DFT results

Q: What does r2SCAN+U shifted to the HSE06 gap give for Li2CrVO4 in C2/m?
A: The static index of refraction (electronic only) is 2.07, the electronic dielectric constant is 4.27, the refractive index at a wavelength of 589 nm is 2.14, the optical anisotropy Δn in the long-wavelength limit is 0.280, the double refraction for 589 nm light is 0.389 and the Abbe's number is 13.

Q: What does r2SCAN shifted to the HSE06 gap give for CrCaTeO6 in P-31c?
A: The static index of refraction (electronic only) is 1.98, the electronic dielectric constant is 3.92, the refractive index at a wavelength of 589 nm is 2.05, the optical anisotropy Δn in the long-wavelength limit is 0.195, the double refraction for 589 nm light is 0.255 and the Abbe's number is 13.